DFT results

crystal  symmetry  method  result
Nb2Mo4IrRh  Pm, #6  PET-MAD-S 1.6 (machine-learned potential)  unit-cell volume (8 atoms) 126.5 Å³
rock-salt TiC  Fm-3m  PBEsol, at 300 K with vibrations, on the crystal relaxed again in that  unit-cell volume 79.92 Å³; number of atoms in the cell 8; volume per atom 9.990 Å³
Ge2HfN4  Pm, #6  PET-OMat-S (machine-learned potential)  volume of the unit cell 197.1 Å³; number of atoms in the cell 14
α-quartz SiO2  P3221, #154  DFT-r2SCAN  cell volume V (9 atoms) 113.5 Å³
CdHg4S2Se3  I-4m2, #119  Stillinger-Weber (force field)  volume of the conventional unit cell (20 atoms) 536.8 Å³
WNb2Al  P4/mmm, #123  DFT-r2SCAN  unit cell volume (4 atoms) 67.57 Å³
LaErCu2Si2  P-3m1, #164  PET-OMat-S (machine-learned potential)  cell volume (Z = 1) 117.6 Å³
Li3Tl3CdCl8  R-3m, #166  r2SCAN+rVV10  unit cell volume (hexagonal axes, Z = 3) 1096 Å³
Pd6AuCu  P4/mmm  SOGGA  unit cell volume (Z = 1) 114.3 Å³
CrVTeBr3  C2/m, #12  r2SCAN+U+rVV10  conventional cell volume 632.2 Å³; number of formula units Z 4
VP4  C2/m, #12  PET-OMat-S (machine-learned potential)  unit-cell volume (Z = 2) 157.5 Å³
ordered PdSe0.25S1.75  R3, #146  MACE-MPA-0 (machine-learned potential)  unit cell volume (hexagonal axes, 36 atoms) 641.1 Å³; volume per atom 17.81 Å³
Zn2Ni9O13  C2/m, #12  DFT-r2SCAN  unit cell volume (48 atoms) 438.7 Å³
LaAcN2  Pna21, #33  r2SCAN+rVV10  unit cell volume 370.1 Å³; number of atoms in the cell 16
MoS2  C2/m  vdW-DF-cx  volume of the unit cell (12 atoms) 209.2 Å³; volume per atom 17.43 Å³
MgCd4O5  I4/m, #87  DFT-r2SCAN  volume of the conventional unit cell 249.6 Å³; number of formula units Z 2